First-principles data

According to r²SCAN, the (001) Co6 Ga1 Sn1 surface [P4/mmm, no. 123] has an electron work function of 4.43 eV.
At the r²SCAN level, the (231) Co4 Pt1 surface [I4/m, no. 87] shows an electron work function of 4.65 eV.
At the r²SCAN level, the (101̄0) C3 Re1 W2 surface [P6₃/mmc, no. 194] shows an electron work function of 4.95 eV.
At the r²SCAN level, the (101) surface of SrRh2Bi2 [P4/nmm] shows an electron work function of 3.17 eV.
At the r²SCAN level, the (111) surface of Na14LiBa14N6 [Fm-3m] (ending in 3 Na over 3 Na and Ba) shows an electron work function of 2.51 eV.
According to r²SCAN, the (110) surface of Hf3InB [Pm-3m] (ending in half a plane of Hf over HfInB) has an electron work function of 2.80 eV.
According to r²SCAN, the (213̄0) Sn1 Zr2 surface [P6₃/mmc, no. 194] has an electron work function of 3.87 eV.
At the r²SCAN level, the (110) Al2 Mg9 Sr1 surface [I4₁/amd, no. 141] (terminated by half a layer of SrMg over 2 Mg) shows an electron work function of 3.44 eV.
At the r²SCAN level, the (001) Cs1 Sc2 Te4 surface [P2/m, no. 10] shows an electron work function of 2.49 eV.
According to r²SCAN, the (001) surface of PdSn2 [I41/acd] (ending in 2 Sn over Pd) has an electron work function of 4.18 eV.
At the r²SCAN level, the (013) Al2 La3 surface [Immm, no. 71] shows an electron work function of 2.93 eV.
According to r²SCAN, the (110) Cu2 S1 Se2 Tl1 surface [Cmc2₁, no. 36] has an electron work function of 5.38 eV.
According to r²SCAN, the (111) surface of SmCu4Ag [F-43m] (ending in 3 Cu over Sm) has an electron work function of 4.69 eV.
At the r²SCAN level, the (110) Al1 Ge2 Pt4 Sn1 surface [Cmc2₁, no. 36] shows an electron work function of 4.71 eV.
At the r2SCAN+rVV10 level, the (001) P15 Sr1 surface [P1̄, no. 2] (terminated by P over 2 P) shows an electron work function of 4.14 eV.
According to r2SCAN+D4, the (101̄0) Mo6 W1 surface [R3̄m, no. 166] has an electron work function of 4.05 eV.